AuAsO3 [C2/m]
functional: HSE06+SOC
undoped conductivity over relaxation time (300 K): 0.0043 ×10¹⁸ per Ω m s
undoped conductivity over relaxation time (600 K): 0.20 ×10¹⁸ per Ω m s
undoped conductivity over relaxation time (900 K): 0.90 ×10¹⁸ per Ω m s

BaPt2P3 [P21/c]
functional: HSE06+SOC
undoped conductivity over relaxation time (best conducting, 300 K): 0.00035 ×10¹⁸ per Ω m s
undoped conductivity over relaxation time (best conducting, 600 K): 0.094 ×10¹⁸ per Ω m s
undoped conductivity over relaxation time (best conducting, 900 K): 0.84 ×10¹⁸ per Ω m s
undoped conductivity over relaxation time (second, 300 K): 0.00026 ×10¹⁸ per Ω m s
undoped conductivity over relaxation time (second, 600 K): 0.062 ×10¹⁸ per Ω m s
undoped conductivity over relaxation time (second, 900 K): 0.49 ×10¹⁸ per Ω m s

Ca4PNSe [Cmcm]
functional: HSE06+SOC
undoped conductivity over relaxation time (a, 900 K): 0.00017 ×10¹⁸ per Ω m s
undoped conductivity over relaxation time (b, 900 K): 6.3e-05 ×10¹⁸ per Ω m s
undoped conductivity over relaxation time (c, 900 K): 0.00017 ×10¹⁸ per Ω m s

HoCuGe [P63/mmc]
functional: HSE06
undoped conductivity over relaxation time (300 K): 180 ×10¹⁸ per Ω m s
undoped conductivity over relaxation time (600 K): 180 ×10¹⁸ per Ω m s
undoped conductivity over relaxation time (900 K): 180 ×10¹⁸ per Ω m s

CaSn4Se5 [Immm]
functional: HSE06+SOC
undoped conductivity over relaxation time (c, 300 K): 0.0076 ×10¹⁸ per Ω m s
undoped conductivity over relaxation time (c, 600 K): 0.18 ×10¹⁸ per Ω m s
undoped conductivity over relaxation time (c, 900 K): 0.63 ×10¹⁸ per Ω m s

CBTS (BaCu2SnS4) [P3121]
functional: r²SCAN+SOC
remark: The undoped crystal's own electrons and holes change the coefficient by 10 μV/K or more up to 10¹⁹ per cm³ at 900 K, and the second set's often at heavier doping and lower temperature too. Those values, of which some even have their sign reversed, hang on the gap, and on giving electrons and holes the same relaxation time. r2SCAN usually makes a gap too narrow. HSE06 gives these bands a gap of 1.60 eV
undoped conductivity over relaxation time (600 K): 0.0030 ×10¹⁸ per Ω m s
undoped conductivity over relaxation time (900 K): 0.062 ×10¹⁸ per Ω m s

half-Heusler DyAuPb
functional: HSE06
undoped conductivity over relaxation time (300 K): 0.99 ×10¹⁸ per Ω m s
undoped conductivity over relaxation time (600 K): 5.1 ×10¹⁸ per Ω m s
undoped conductivity over relaxation time (900 K): 11 ×10¹⁸ per Ω m s

Sr2ZnP2 [Cmc21]
functional: r²SCAN+SOC
undoped conductivity over relaxation time (600 K): 5.4e-05 ×10¹⁸ per Ω m s
undoped conductivity over relaxation time (900 K): 0.0045 ×10¹⁸ per Ω m s

Ge2SeS [R3m]
functional: r²SCAN+SOC
remark: The undoped crystal's own electrons and holes change the coefficient by 10 μV/K or more up to 10¹⁹ per cm³ at 600 K and up to 10²⁰ at 900 K, and the second set's often at heavier doping and lower temperature too. Those values, of which some even have their sign reversed, hang on the gap, and on giving electrons and holes the same relaxation time. r2SCAN usually makes a gap too narrow. HSE06 gives these bands a gap of 0.64 eV
undoped conductivity over relaxation time (a, 300 K): 0.0018 ×10¹⁸ per Ω m s
undoped conductivity over relaxation time (a, 600 K): 0.19 ×10¹⁸ per Ω m s
undoped conductivity over relaxation time (a, 900 K): 1.1 ×10¹⁸ per Ω m s
undoped conductivity over relaxation time (c, 600 K): 0.35 ×10¹⁸ per Ω m s
undoped conductivity over relaxation time (c, 900 K): 2.0 ×10¹⁸ per Ω m s

Hf2ZrNiPd3As4 [Pm]
functional: HSE06+SOC
undoped conductivity over relaxation time (300 K): 25 ×10¹⁸ per Ω m s
undoped conductivity over relaxation time (600 K): 26 ×10¹⁸ per Ω m s
undoped conductivity over relaxation time (900 K): 28 ×10¹⁸ per Ω m s

Ag3In(AsO4)2 [C2/m]
functional: r²SCAN+SOC
remark: The undoped crystal's own electrons and holes change the coefficient by 10 μV/K or more up to 10¹⁸ per cm³ at 600 K and up to 10¹⁹ at 900 K, and the second set's often at heavier doping and lower temperature too. Those values, of which some even have their sign reversed, hang on the gap, and on giving electrons and holes the same relaxation time. r2SCAN usually makes a gap too narrow. HSE06 gives these bands a gap of 2.00 eV
undoped conductivity over relaxation time (best conducting, 600 K): 0.0051 ×10¹⁸ per Ω m s
undoped conductivity over relaxation time (best conducting, 900 K): 0.12 ×10¹⁸ per Ω m s
undoped conductivity over relaxation time (second, 600 K): 0.0046 ×10¹⁸ per Ω m s
undoped conductivity over relaxation time (second, 900 K): 0.11 ×10¹⁸ per Ω m s
undoped conductivity over relaxation time (third, 600 K): 0.0042 ×10¹⁸ per Ω m s
undoped conductivity over relaxation time (third, 900 K): 0.099 ×10¹⁸ per Ω m s

ordered Mg0.4Hg0.2Zn0.4Se [I-4m2]
functional: r²SCAN+SOC
undoped conductivity over relaxation time (900 K): 0.0012 ×10¹⁸ per Ω m s

Ir4Si5 [P21/m]
functional: r²SCAN+SOC
remark: The undoped crystal's own electrons and holes change the coefficient by 10 μV/K or more up to 10²¹ per cm³ at 300 K, up to 10²¹ at 600 K and up to 10²¹ at 900 K, and the second set's often at heavier doping and lower temperature too. Those values, of which some even have their sign reversed, hang on the overlap, and on giving electrons and holes the same relaxation time. HSE06 gives these bands no gap
undoped conductivity over relaxation time (third, 300 K): 86 ×10¹⁸ per Ω m s
undoped conductivity over relaxation time (third, 600 K): 84 ×10¹⁸ per Ω m s
undoped conductivity over relaxation time (third, 900 K): 82 ×10¹⁸ per Ω m s

CuSi2P3 [Cc]
functional: r²SCAN+SOC
remark: The undoped crystal's own electrons and holes change the coefficient by 10 μV/K or more up to 10¹⁸ per cm³ at 600 K and up to 10¹⁹ at 900 K, and the second set's often at heavier doping and lower temperature too. Those values, of which some even have their sign reversed, hang on the gap, and on giving electrons and holes the same relaxation time. r2SCAN usually makes a gap too narrow. HSE06 gives these bands a gap of 0.98 eV
undoped conductivity over relaxation time (300 K): 0.00016 ×10¹⁸ per Ω m s
undoped conductivity over relaxation time (600 K): 0.069 ×10¹⁸ per Ω m s
undoped conductivity over relaxation time (900 K): 0.67 ×10¹⁸ per Ω m s

SrWN3 [P1]
functional: r²SCAN+SOC
remark: The undoped crystal's own electrons and holes change the coefficient by 10 μV/K or more up to 10¹⁸ per cm³ at 900 K, and the second set's often at heavier doping and lower temperature too. Those values hang on the gap, and on giving electrons and holes the same relaxation time. r2SCAN usually makes a gap too narrow. HSE06 gives these bands a gap of 1.92 eV
undoped conductivity over relaxation time (600 K): 6.5e-05 ×10¹⁸ per Ω m s
undoped conductivity over relaxation time (900 K): 0.0065 ×10¹⁸ per Ω m s

Sr3As4 [Fdd2]
functional: r²SCAN+SOC
remark: The undoped crystal's own electrons and holes change the coefficient by 10 μV/K or more up to 10¹⁸ per cm³ at 600 K and up to 10¹⁹ at 900 K, and the second set's often at heavier doping and lower temperature too. Those values, of which some even have their sign reversed, hang on the gap, and on giving electrons and holes the same relaxation time. r2SCAN usually makes a gap too narrow. HSE06 gives these bands a gap of 1.12 eV
undoped conductivity over relaxation time (600 K): 0.0028 ×10¹⁸ per Ω m s
undoped conductivity over relaxation time (900 K): 0.075 ×10¹⁸ per Ω m s